First-principles data

## TaW₂Mo₃ [Pm, monoclinic]
PBEsol results
conventional cell volume (Z = 1): 94.84 Å³
volume per atom: 15.81 Å³

## ZrW2O8 [P-3m1]
r2SCAN results
unit cell volume (11 atoms): 184.4 Å³

## bcc Nb
SCAN results
conventional cell volume: 36.26 Å³
number of atoms in the cell: 2

## LiSbS2 [Pnma]
BEEF-vdW results
cell volume V: 369.0 Å³
number of formula units Z: 4
volume per atom: 23.06 Å³